r²SCAN gives Sr4Cu (I4/m) a formation energy of 0.07 eV atom⁻¹.

HSE predicts that SrSn3Te3Se (Amm2) has a formation energy of -0.70 eV atom⁻¹.

r2SCAN+rVV10 gives RbGeI3 (R3m) a formation energy of -0.72 eV atom⁻¹.

GGA-PBEsol predicts that Hf2CAs (No. 194) has a formation energy of -1.04 eV atom⁻¹.

r²SCAN gives Zr2PtPdGa2 (No. 187) a formation energy of -0.88 eV atom⁻¹.

GGA-PBEsol gives LiCrGe2O6 pyroxene a formation energy of -1.85 eV atom⁻¹.

r²SCAN predicts that Sc2Rh (No. 140) has a formation energy of -0.71 eV atom⁻¹.

r²SCAN gives V3Zn2C (No. 213) a formation energy of -0.34 eV atom⁻¹.

GGA-PBEsol predicts that carbon disulphide (CS2) (No. 136) (remark: doubtful: it includes the strain energy of another functional's geometry) has a formation energy of 0.38 eV atom⁻¹.

r2SCAN+rVV10 predicts that MnGaAlTe4 (P-1) has a formation energy of -0.42 eV atom⁻¹.

SevenNet-l3i5 (machine-learned potential) gives Zr8NiPtAlGa (No. 89) (1 + 1 superlattice) a formation energy of -0.45 eV atom⁻¹.

LDA predicts that Al3Ga2P3Se3 (No. 25) has a formation energy of -0.61 eV atom⁻¹.

r2SCAN+U predicts that Li2FeSnO4 (C2/c) has a formation energy of -1.93 eV atom⁻¹.

GGA-PBEsol predicts that Ga3B4As7 (No. 160) has a formation energy of 0.05 eV atom⁻¹.

r²SCAN predicts that BaLaMg2Co (No. 123) has a formation energy of 0.00 eV atom⁻¹.

r²SCAN predicts that η6-Cu5Sn4 (No. 5) has a formation energy of 0.03 eV atom⁻¹.